## Rb2Mg2BiSb (P4mm)
r²SCAN+rVV10 results
unit-cell volume (Z = 1): 205.7 Å³

## AlMnLi₂O₄ (Pmn2₁, no. 31)
rSCAN results
unit-cell volume: 165.3 Å³
number of atoms in the cell: 16
volume per atom: 10.33 Å³

## ZnTe
revPBE+D3(BJ) results
unit-cell volume: 220.1 Å³
number of formula units Z: 4

## Al₂Co₄SiGe₃ (Cm, no. 8)
DFT (r2SCAN) results
unit-cell volume: 257.4 Å³
number of formula units Z: 2
volume per atom: 12.87 Å³

## Lu2Ge2O7 (C2/m)
AM05 results
unit-cell volume: 301.8 Å³
number of atoms in the cell: 22

## Ga₂AgRhLa (P4/nmm, no. 129)
DFT (r2SCAN) results
unit-cell volume: 200.5 Å³
number of formula units Z: 2

## TiPb₂CsCl₈ (P1̄, no. 2)
r²SCAN+U+rVV10 results
unit-cell volume: 347.9 Å³
number of atoms in the cell: 12
volume per atom: 28.99 Å³

## In2GaAl3P3N3 (Cm)
SevenNet-0 (machine-learned potential) results
unit-cell volume (Z = 2): 411.0 Å³
volume per atom: 17.12 Å³